Calculated properties

GGA-PBEsol gives O9Sc4Sr3 (R3, no. 146) a net moment of 0.00 μB per atom.
r2SCAN meta-GGA gives Nb5Bi (C2/m) a net moment of 0.00 μB per atom.
r2SCAN meta-GGA predicts that CaNi6Y12 (Im-3, no. 204) has a net moment of 0.06 μB per atom.
optB86b-vdW predicts that AlSiTe (R-3m, no. 166) has a net moment of 0.00 μB per atom.
r2SCAN meta-GGA gives O6Pd3Y (Cmmm, no. 65) a net moment of 0.00 μB per atom.
r2SCAN meta-GGA predicts that InLiO6Si2 clinopyroxene has a net moment of 0.00 μB per atom.
r2SCAN meta-GGA predicts that Cl6Cs2NaTb (Fm-3m, no. 225) has a net moment of 0.60 μB per atom.
r²SCAN+U+rVV10 gives O12P2SiTeTi (P-1, no. 2) a net moment of 0.00 μB per atom.
r²SCAN+rVV10 gives Ba3UZrS6 (R-3c) a net moment of 0.00 μB per atom.
OFR2 predicts that Ge2Nb3SiV3 (P-62m, no. 189) (at 20 GPa) has a net moment of 0.31 μB per atom.
r2SCAN meta-GGA gives LiCe3S6 (Cmc21) a net moment of 0.00 μB per atom.
r2SCAN meta-GGA gives Fe5Zn2B2 (Cmce) a net moment of 1.22 μB per atom.
rVV10 gives F8MoOW (Cm, no. 8) a net moment of 0.18 μB per atom.
r2SCAN meta-GGA predicts that AlCaGdO4 (I4mm, no. 107) has a net moment of 0.00 μB per atom.
r2SCAN meta-GGA predicts that CGa3Ta5 (P63/mcm, no. 193) has a net moment of 0.00 μB per atom.
AM05 gives Cu12Sb4S13 (I-43m) a net moment of 0.00 μB per atom.
r²SCANh gives beta-Ga2Se3 (Cc) a net moment of 0.00 μB per atom.
r2SCAN meta-GGA gives CCoY (P4/mmm, no. 123) a net moment of 0.00 μB per atom.
r²SCAN+rVV10 predicts that MgMnTe2 (P-4m2, no. 115) has a net moment of 0.00 μB per atom.
r²SCAN+rVV10 predicts that ClO3SmTi (C2/m, no. 12) (remark: 4f moments left out) has a net moment of 0.00 μB per atom.
GGA-PBEsol predicts that AgCo3In2Ni2 (R3m, no. 160) has a net moment of 0.55 μB per atom.
r²SCAN+U gives double perovskite NiO6Sr2U a net moment of 0.00 μB per atom.
PBEsol+SOC predicts that CoCu8Ni (P2/m, no. 10) has a net moment of 0.18 μB per atom.
r²SCAN+U gives LiNiIrF6 (P42nm) a net moment of 0.00 μB per atom.
r2SCAN meta-GGA gives wurtz-kesterite Ag2S4SiZn a net moment of 0.00 μB per atom.
r2SCAN meta-GGA predicts that MnNi3 (I4/mmm) has a net moment of 1.41 μB per atom. In experiments on MnNi3 (phase not stated), the saturation moment per atom is 1.02 μB.
r2SCAN meta-GGA gives Sc6Y2Zr (P6/mmm, no. 191) a net moment of 0.00 μB per atom.
r2SCAN meta-GGA predicts that GeZr (P213, no. 198) has a net moment of 0.00 μB per atom.
r2SCAN meta-GGA gives Cu2InAlSe3S (P1) a net moment of 0.00 μB per atom.
optB86b-vdW gives GaZr2 (I4/mcm, no. 140) a net moment of 0.00 μB per atom.
r2SCAN meta-GGA predicts that FeSbTe (P2/m, no. 10) has a net moment of 0.06 μB per atom.
WC predicts that F6Li2MoNa (R-3, no. 148) has a net moment of 0.30 μB per atom.